DFT results

- HfTe₂–single-layer InSe interface: r2SCAN+rVV10 rigid work of separation 0.264 J/m², sheet-to-surface distance 3.317 angstrom, contact work function 4.879 eV, vacuum level change (sheet-covered minus bare surface) 0.014 eV
- Mo(100)–single-layer WSSe (Se side down) interface: r2SCAN+rVV10 rigid work of separation 1.52 J/m², sheet-to-surface distance 2.42 angstrom, contact work function 3.91 eV, vacuum level change (sheet-covered minus bare surface) 0.840 eV